Calculations on a Se vacancy complexed with a Zn vacancy in zinc selenide with r²SCAN yield a (0/-2) thermodynamic transition level above the valence band edge of 1.64 eV.
With r2SCAN with HSE06 band edges, we obtain for a S dopant on a N site in rhombohedral MgB9N [R-3m] (remark: further charges may be stable) a (+1/0) thermodynamic transition level above the valence band edge of 2.34 eV and a (+1/0) thermodynamic transition level below the conduction band edge of 0.03 eV.
Calculations on a N dopant on an O site in trigonal Ag2ScInO4 [P-3m1] (2d site at (1/3, 2/3, 0.41)) with HSE (remark: further charges may be stable) yield a (0/-1) thermodynamic transition level above the valence band edge of 0.92 eV and a (0/-1) thermodynamic transition level below the conduction band edge of 1.26 eV.
Calculations on a Zn vacancy in monoclinic ordered Cd0.5Zn0.5Se [Cm] (position 2a, x/a = 0.49, y/b = 0, z/c = 0.48) with r2SCAN+rVV10 with HSE06 band edges (remark: further charges may be stable) yield a (+2/0) thermodynamic transition level above the valence band edge of 0.12 eV, a (+2/0) thermodynamic transition level below the conduction band edge of 1.73 eV, a (-1/-2) thermodynamic transition level above the valence band edge of 0.84 eV and a (-1/-2) thermodynamic transition level below the conduction band edge of 1.00 eV.
With r²SCAN, we obtain for a C dopant on a B site complexed with a N vacancy in h-boron nitride (remark: C_B–v_N can rearrange into a lower defect) a (+2/+1) thermodynamic transition level above the valence band edge of 0.57 eV, a (+1/0) thermodynamic transition level above the valence band edge of 1.93 eV and a (0/-2) thermodynamic transition level above the valence band edge of 3.31 eV.
With r2SCAN with HSE06 band edges, we obtain for a Ga vacancy in rhombohedral Sc3GaO6 [R-3] (3b position, fractional coordinates 0, 0, 0.5) a (-2/-3) thermodynamic transition level above the valence band edge of 1.88 eV and a (-2/-3) thermodynamic transition level below the conduction band edge of 4.38 eV.
With r2SCAN+rVV10 with HSE06 band edges, we obtain for La on Hg's site in Cu2HgSiTe3Se [Cm] a (+1/0) thermodynamic transition level above the valence band edge of 0.70 eV and a (+1/0) thermodynamic transition level below the conduction band edge of 0.01 eV.
With r2SCAN with HSE06 band edges, we obtain for an Al dopant on a Ge site in tetragonal Ag2MgGeO4 [I-4] a (0/-1) thermodynamic transition level above the valence band edge of 1.21 eV and a (0/-1) thermodynamic transition level below the conduction band edge of 0.77 eV.
Calculations on Cd on Ga's site next to a vacancy of N in wurtzite GaN [P63mc] with r²SCAN yield a (+2/0) thermodynamic transition level above the valence band edge of 0.04 eV.
With HSE, we obtain for a Se vacancy in monoclinic Cu2ZnSiSe2S2 [C2] a (+2/0) thermodynamic transition level above the valence band edge of 0.31 eV, a (+2/0) thermodynamic transition level below the conduction band edge of 1.75 eV, a (0/-1) thermodynamic transition level above the valence band edge of 1.17 eV, a (0/-1) thermodynamic transition level below the conduction band edge of 0.89 eV, a (-1/-2) thermodynamic transition level above the valence band edge of 1.72 eV and a (-1/-2) thermodynamic transition level below the conduction band edge of 0.34 eV.
Calculations on the Cu interstitial in glassy O0.5714Al0.2857Mg0.1429 (site-averaged) with HSE (remark: this method failed its lab check; a learned potential made the glass) yield a (+2/+1) thermodynamic transition level above the valence band edge of 1.79 eV, a (+2/+1) thermodynamic transition level below the conduction band edge of 3.38 eV, a (+1/0) thermodynamic transition level above the valence band edge of 4.55 eV, a (+1/0) thermodynamic transition level below the conduction band edge of 0.62 eV, a (0/-1) thermodynamic transition level above the valence band edge of 4.12 eV and a (0/-1) thermodynamic transition level below the conduction band edge of 1.06 eV.
With r2SCAN+rVV10 with HSE06 band edges, we obtain for S on O's site in V2O5 [Pnma] (site 4c at 0.29 0.25 0.88) (remark: further charges may be stable) a (+4/0) thermodynamic transition level above the valence band edge of 2.25 eV and a (+4/0) thermodynamic transition level below the conduction band edge of 1.31 eV.
With HSE, we obtain for a Si dopant on an Al site in monoclinic ordered In0.125Al0.875N [Cm] (4b position, fractional coordinates 0.25, 0.25, 0.5) a (+1/0) thermodynamic transition level above the valence band edge of 4.50 eV and a (+1/0) thermodynamic transition level below the conduction band edge of 0.06 eV.
Calculations on Si on As's site in Cd3(AsO4)2 [P21/c] (site 4e at 0.08 0.64 0.89) with HSE (remark: further charges may be stable) yield a (0/-1) thermodynamic transition level above the valence band edge of 1.17 eV and a (0/-1) thermodynamic transition level below the conduction band edge of 2.33 eV.
Calculations on V on Ga's site in CdGaAsS [R3m] with r2SCAN with HSE06 band edges (remark: further charges may be stable) yield a (+1/0) thermodynamic transition level above the valence band edge of 0.10 eV and a (+1/0) thermodynamic transition level below the conduction band edge of 1.29 eV.
Calculations on a native Li interstitial in cubic lithium aluminum nitride [Ia-3] with r2SCAN with HSE06 band edges yield a (+1/0) thermodynamic transition level above the valence band edge of 4.08 eV and a (+1/0) thermodynamic transition level below the conduction band edge of 0.07 eV.
With r2SCAN+rVV10 with HSE06 band edges, we obtain for a Si dopant on a Ga site in monoclinic InGa2Sb3 [Cc] (position 4a, x/a = 0.0, y/b = 0.42, z/c = -0.0) a (+1/0) thermodynamic transition level above the valence band edge of 0.64 eV and a (+1/0) thermodynamic transition level below the conduction band edge of 0.00 eV.
Calculations on La on Ba's site in Ba2GaNbO6 [Fm-3m] with HSE (remark: further charges may be stable) yield a (+1/0) thermodynamic transition level above the valence band edge of 4.14 eV and a (+1/0) thermodynamic transition level below the conduction band edge of 0.67 eV.
With DD-RSH-CAM, we obtain for a Mg dopant on a Sc site in calcite-type scandium borate (remark: further charges may be stable) a (0/-1) thermodynamic transition level above the valence band edge of 2.04 eV and a (0/-1) thermodynamic transition level below the conduction band edge of 6.34 eV.
Calculations on a F dopant on a Se site in orthorhombic InAsSe3 [Cmc21] (position 4a, x/a = 0, y/b = 0.42, z/c = 0.32) with HSE (remark: further charges may be stable) yield a (+1/0) thermodynamic transition level above the valence band edge of 1.22 eV and a (+1/0) thermodynamic transition level below the conduction band edge of 0.00 eV.
Calculations on antisite Zn on the As sublattice in rhombohedral K4ZnAs2 [R-3m] with r2SCAN+rVV10 with HSE06 band edges yield a (+1/0) thermodynamic transition level above the valence band edge of 0.69 eV and a (+1/0) thermodynamic transition level below the conduction band edge of 0.74 eV.
With r2SCAN with HSE06 band edges, we obtain for a F dopant on an O site in rhombohedral ordered Mg0.5Cd0.5O [R3m] (position 3a, x/a = 0, y/b = 0, z/c = 0.89) a (+1/0) thermodynamic transition level above the valence band edge of 2.12 eV and a (+1/0) thermodynamic transition level below the conduction band edge of 0.06 eV.
Calculations on a C dopant on an O site in glassy O0.4545Hf0.1818Si0.1818N0.1818 (site-averaged) with HSE (remark: this method failed its lab check in oxides; a learned potential made the glass) yield a (-1/-2) thermodynamic transition level above the valence band edge of 2.51 eV, a (-1/-2) thermodynamic transition level below the conduction band edge of 1.87 eV, a (+2/0) thermodynamic transition level above the valence band edge of 1.99 eV, a (+2/0) thermodynamic transition level below the conduction band edge of 2.39 eV, a (+1/-1) thermodynamic transition level above the valence band edge of 2.11 eV and a (+1/-1) thermodynamic transition level below the conduction band edge of 2.27 eV.
Calculations on a vacancy of La next to interstitial H in hexagonal La2O3 [P-3m1] with HSE (remark: the host may rearrange around v_La–H_i(0)) yield a (0/-2) thermodynamic transition level above the valence band edge of 1.44 eV and a (0/-2) thermodynamic transition level below the conduction band edge of 3.87 eV.